Calculated properties

[r2SCAN+rVV10] cubic Mo(110) deposited on cubic ErAuSn(110) (remark: this method failed a lab check: work of separation): interface separation energy = 3.18 J m-2
[r2SCAN+rVV10] Pnma Sb2S3(100) on I4/mmm Ba4As2O(001): interface separation energy = 0.81 J m-2, minimum interfacial distance = 2.57 Å, dipole potential step across the interface = 1.25 eV
[r2SCAN+rVV10] F-43m AlAs(100) on I4/mmm SnF4(001): interface separation energy = 1.87 J m-2, minimum interfacial distance = 1.69 Å, dipole potential step across the interface = -1.62 eV
[r2SCAN+rVV10] rhombohedral RbLaS2(0001) deposited on trigonal Si3N4(10-10): interface separation energy = 1.44 J m-2, minimum interfacial distance = 2.18 Å, dipole potential step across the interface = -4.67 eV